DFT results

Task: estimate the r2SCAN+rVV10 result for LaLuO3(100) on top of Al(110) (remark: an idealized interface; this method failed its lab check).
Answer: relaxed-ion inverse interface capacitance 0.2 m²/F and relaxed-ion interfacial contribution to the equivalent oxide thickness 0.1 Å